Task: estimate the DFT-r2SCAN result for BeN2Th (P21/c, no. 14).
Answer: volume 12.3 Å³ per atom

Task: estimate the DFT-HSE06 result for a W_In center in GaInO4Zn (R3m, no. 160) (remark: further charges may be stable).
Answer: relaxation energy (hole capture at charge +2) 0.94 eV, mean phonon energy (hole capture at charge +2) 73 meV and lower bound on the Huang Rhys factor (hole capture at charge +2) 12.8